First-principles data

r2SCAN run on ScGa (Cmmm, orthorhombic) (remark: metallic, and in good metals electrons carry most of the heat) finished: bulk over shear modulus = 1.81, longitudinal sound speed = 5.36 km/s, transverse sound speed = 3.02 km/s, mean sound speed = 3.36 km/s, Debye temperature = 377 K, minimum lattice thermal conductivity = 0.90 W/(m K)
r2SCAN+DMFT at 300 K with a fixed double counting, paramagnetic run on Mo3Fe3CH2 (Fd-3m, cubic), double counting: fixed, bands: r2scan, kelvin: 300 finished: paramagnet's gap by DMFT = 0.0 eV, paramagnet's largest lasting local moment along one axis by DMFT = 0.56 μB, largest instantaneous local moment along one axis by DMFT = 2.00 μB
r2SCAN with HSE06 band edges run on F-terminated diamond(100) with a Ga overlayer (remark: this method failed its lab check) finished: hole barrier = 3.89 eV
r2SCAN+rVV10 run on C12H4F6 (C2/c, monoclinic) finished: calculated band gap = 4.05 eV
r2SCAN run on HfNi9Al2 (P4/mmm, tetragonal) finished: nearest neighbours (Ni–Al) = 2.48 Å, nearest neighbours (Ni–Ni) = 2.48 Å, nearest neighbours (Hf–Ni) = 2.55 Å
r2SCAN+U run on CuMg30FeO32 (P4/mmm, tetragonal) finished: site moments (Cu) = 0.67 μB, site moments (Fe) = 3.39 μB
r2SCAN run on vanadium dihydride (VH2) (I4/mmm, tetragonal) finished: permittivity at 633 nm (ε1) = 5.0, permittivity at 633 nm (ε2) = 22
r2SCAN shifted to the HSE06 gap run on Rb4RuO4 (I4/m, tetragonal) finished: calculated onset above band gap = 0.03 eV, onset of direct absorption at 10 per μm = 3.17 eV, direct absorption at 589 nm = 0.00 per μm, efficiency of an ideal solar cell 0.5 μm thick by direct absorption = 5.0 %
r2SCAN+rVV10 run on ordered Ag3Ta0.5Nb0.5Te4 (P-4m2, tetragonal) finished: distance to the next valence band = 0.00 eV
r2SCAN run on ordered La2ZnIn0.5Al0.5 (R-3m, rhombohedral) finished: elastic constant (C11) = 87.5 GPa, elastic constant (C12) = 32.5 GPa, elastic constant (C13) = 25.7 GPa, elastic constant (C33) = 93.6 GPa, elastic constant (C44) = 20.9 GPa, elastic constant (C14) = -9.4 GPa
r2SCAN run on MgMnGe (P4/nmm, tetragonal) finished: density = 4.79 g/cm³, energy above competing phases = -36 meV/atom, cohesive energy = 3.24 eV/atom, states at Fermi level = 0.29 per eV per atom
vdW-DF3-opt2 run on NaO2F2 (C2/m) finished: volume = 12.7 Å³/atom
r2SCAN run on Fr2NaMgF6 (Fm-3m, cubic) finished: net moment = 0.10 μB/atom
r2SCAN+rVV10 run on Ni4Co2PdSe12 (C2/m, monoclinic) finished: states at the Fermi level = 0.41 per eV per atom
PBEsol run on Ca2FeSbO6 (P21/c, monoclinic), neutral Fe-site vacancy (V_Fe), 40-atom cell, from the pure elements (remark: not the ground state) finished: defect formation energy = 4.28 eV
r2SCAN run on Bi2GeO5 (Cmc21) (remark: signs depend on the cell's orientation) finished: electrons' part of the Pockels coefficient (r23) = 0.61 pm/V, electrons' part of the Pockels coefficient (r42) = 0.60 pm/V, electrons' part of the Pockels coefficient (r33) = 0.09 pm/V, electrons' part of the Pockels coefficient (r13) = 0.35 pm/V, electrons' part of the Pockels coefficient (r51) = 0.33 pm/V